Simulation summary

Within DFT-PBEsol, SrCuAgPbSSe₃ (space group P1) is found to have a unit cell volume of 196.5 Å³ and a number of formula units Z of 1.

ScInCdSe3 (space group Cmcm) was studied in MACE-MPA-0 (machine-learned potential), where its cell volume equals 642.1 Å³ and its number of formula units Z equals 4.

Within MACE-MPA-0 (machine-learned potential), BaLa₂Ga₃ intermetallic (space group P4/mmm) is found to have a unit-cell volume of 172.9 Å³, a number of formula units Z of 1 and a volume per atom of 28.82 Å³.

Within DFT-r2SCAN, WRh (space group Pmma) is found to have a unit cell volume (4 atoms) of 58.74 Å³.